Simulation summary

With r²SCAN, we obtain for VPt12Ga3 (P4/mmm) a volume of 15 Å³ per atom.

With r²SCAN+rVV10, we obtain for Pnma BaSi2O5(100) on P63mc PbI2(0001) [4H polytype] a work of separation of 0.21 J/m², a shortest distance across of 3.31 Å and an interface dipole of -0.19 eV.